Zr2S2SeTe in P3m1
functional: PBE+D3(BJ)
volume of the conventional unit cell: 142.6 Å³
number of formula units Z: 1

Ti2PtNiGe2 in P-4m2
functional: PET-OMat-S (machine-learned potential)
unit-cell volume: 99.48 Å³
number of atoms in the cell: 6

Pt2Si in Fm-3m, #225
functional: DFT (PBEsol)
cell volume V (12 atoms): 183.1 Å³

Ta4Nb3 in R-3m, #166
functional: r2SCAN meta-GGA
volume of the unit cell (hexagonal axes): 378.5 Å³
number of formula units Z: 3

Cd3HgTe4 in Pm-3m
functional: DFT-LDA
conventional cell volume: 213.1 Å³
number of formula units Z: 1

MnNi2P2 in P-3m1
functional: r2SCAN+rVV10
unit cell volume (5 atoms): 64.10 Å³

CaGdAl4 in F-43m, #216
functional: r2SCAN meta-GGA
cell volume V (24 atoms): 496.6 Å³

Li4PbSnO6 in C2
functional: r2SCAN meta-GGA
unit cell volume: 249.6 Å³
number of formula units Z: 2